Crystal & Method & Remark & Electronic dielectric constant & Static dielectric constant \\
\hline
amorphous Si₀.₆₃Ba₀.₃₇Ox & r2SCAN+rVV10 & a learned potential made the glass & 2.68 & 9.48 \\
amorphous Ta₀.₅₁Al₀.₂₆Ge₀.₂₃Ox & r2SCAN+rVV10 & a learned potential made the glass & 3.53 & 11.8 \\
amorphous In₀.₅₃Al₀.₂₁Zn₀.₁₆Sn₀.₁Ox & r2SCAN+rVV10 & a learned potential made the glass & 4.08 & 14.7 \\
amorphous Si₀.₆₁K₀.₃Na₀.₀₉Ox & r2SCAN+rVV10 & a learned potential made the glass & 2.18 & 5.85 \\
amorphous Si₀.₅₇B₀.₂₅P₀.₁₈Ox & r2SCAN+rVV10 & a learned potential made the glass & 2.17 & 3.95 \\
amorphous Ti₀.₇₅La₀.₂₅Ox & r2SCAN+rVV10 & a learned potential made the glass & 5.00 & 27.4 \\
amorphous TaPbOx (Ta:Pb = 80:20) & r2SCAN+rVV10 & a learned potential made the glass & 4.29 & 23.4 \\
amorphous Sn29In28Al25Ga18 oxide & r2SCAN+rVV10 & a learned potential made the glass & 3.82 & 13.1 \\